Computed values

According to DFT-PBEsol, Ga₆MoNb in P4/mmm, #123 has a shear modulus of 67 GPa and a Young's modulus of 175 GPa.